When O5 S1 Zn2 (C2/m, #12) is calculated with r2SCAN shifted to the HSE06 gap, the principal index of refraction at λ = 589 nm with vibration direction 11° from c is 1.67, the real part of the refractive index at 589 nm with the electric field 41° off the a axis is 1.70 and the index of refraction for b-polarized light (589 nm) is 1.70.